Simulation summary

PBEsol+D3 run on Cs2GaH4F (P4/mmm) finished: unit cell volume (8 atoms) = 150.4 Å³
DFT (PBEsol) run on orthorhombic TiPtSi (titanium platinum silicide) (Pnma) finished: unit-cell volume (12 atoms) = 174.5 Å³
MACE-MPA-0 (machine-learned potential) run on orthorhombic Ca-Ga compound CaGa (Pnma) finished: cell volume = 214.6 Å³, number of atoms in the cell = 8
DFT-LDA run on tetragonal Pb2ZrTiO6 (lead zirconium titanium oxide) (P4mm) finished: cell volume V (10 atoms) = 130.4 Å³, volume per atom = 13.04 Å³
r²SCAN+rVV10 run on CoCl (P63/mmc) finished: volume of the unit cell = 62.24 Å³, number of atoms in the cell = 4
DFT (PBEsol) run on monoclinic BaSrPd2Rh4In8 (P2/m) finished: volume of the conventional unit cell = 347.5 Å³, number of formula units Z = 1
r2SCAN meta-GGA run on monoclinic Sr2ZnF6 (strontium zinc fluoride) (P21/c) finished: unit cell volume (Z = 2) = 266.4 Å³, volume per atom = 14.80 Å³
r2SCAN meta-GGA run on tetragonal Lu-Ir-Pt compound Lu2IrPt (P4/mmm) finished: cell volume (4 atoms) = 76.60 Å³